Sr2GaSbO6 (R-3); HSE06; net magnetic moment 0.00 μB per formula unit
Fe6Ir2RhAu3 (No. 12); r2SCAN (remark: another spin order may be lower); magnetic moment per formula unit 21.73 μB
LaPt4Ga6 (No. 187); r2SCAN; magnetic moment 0.00 μB per formula unit
CeNiIn (P-62m); r2SCAN (remark: the magnetic order is undecided); magnetic moment per formula unit 0.65 μB
ZrVCSi (No. 160); AM05; total spin moment 0.31 μB per formula unit
TeCl (No. 166); r²SCAN+D4; magnetic moment 0.00 μB/formula unit
Nb2CrMn5B2 (P4/mbm); r2SCAN; magnetic moment 5.89 μB/formula unit
ScCoSb (Pnma); r2SCAN; total spin moment per formula unit 1.0 μB